With r2SCAN+rVV10, we obtain for monoclinic InHCl4 (#15) a hole density of states mass of 10 m_e, an effective density of valence states at 300 K of 8.1e+20 per cm³ and a distance to the next valence band of 0.00 eV.
Calculations on C16H24Mn2N2O10 (P-1) with r2SCAN+rVV10 yield a hole density of states mass of 6.7 m_e, an effective density of valence states at 300 K of 4.4e+20 per cm³ and a distance to the next valence band of its spin of 1.35 eV.
Calculations on orthorhombic VOBr (#59) with r2SCAN+U+rVV10 yield a hole density of states mass of 8.0 m_e, an effective density of valence states at 300 K of 5.6e+20 per cm³ and a distance to the next valence band of its spin of 0.00 eV.
Calculations on triclinic C5H8LiNO4 (#1) with r2SCAN+rVV10 yield a hole density of states mass of 6.2 m_e, an effective density of valence states at 300 K of 3.9e+20 per cm³ and a distance to the next valence band of 0.07 eV.
With r2SCAN+rVV10, we obtain for LuPoBr (Pmmn) a hole density of states mass of 0.74 m_e, an effective density of valence states at 300 K of 1.6e+19 per cm³ and a distance to the next valence band of 0.90 eV.
Calculations on monoclinic Hg2TeO4 (#15) with r2SCAN+rVV10 yield a hole density of states mass of 2.4 m_e, an effective density of valence states at 300 K of 9e+19 per cm³ and a distance to the next valence band of 0.89 eV.